DFT results

NaAgI2 in P3m1, no. 156 | r²SCAN+rVV10 | cell volume 153.4 Å³ | number of formula units Z 1
Co2NiAg3 in P3m1 | MACE-MPA-0 (machine-learned potential) | cell volume (6 atoms) 88.11 Å³
B3AsSb2 in I-4m2, no. 119 | r²SCAN | cell volume 199.7 Å³ | number of formula units Z 2 | volume per atom 16.64 Å³
Mg3As2 (magnesium arsenide) in C2/m, no. 12 | r²SCAN | cell volume (Z = 6) 652.1 Å³
Al4GaP3As2 in Cm, no. 8 | SevenNet-l3i5 (machine-learned potential) | cell volume 435.9 Å³ | number of formula units Z 2
rock-salt strontium selenide | r²SCAN+D3(BJ) | cell volume 243.1 Å³ | number of formula units Z 4 | volume per atom 30.39 Å³
TiTaMoRu3 in P3m1 | PET-MAD-S 1.6 (machine-learned potential) | cell volume (6 atoms) 90.48 Å³ | volume per atom 15.08 Å³
InGaN2 in Pmn2_1, no. 31 | MACE-MPA-0 (machine-learned potential) | cell volume 109.8 Å³ | number of atoms in the cell 8 | volume per atom 13.73 Å³
Hf2Ag in I4/mmm, no. 139 | PBEsol | cell volume 119.0 Å³ | number of atoms in the cell 6
MgNbNi2 in Fm-3m, no. 225 | r²SCAN | cell volume 222.1 Å³ | number of atoms in the cell 16
GaAl2As3 in Pmn2_1, no. 31 | PBEsol | cell volume (12 atoms) 275.8 Å³
Ga5AlSb6 in Cm, no. 8 | SevenNet-0 (machine-learned potential) | cell volume 722.7 Å³ | number of atoms in the cell 24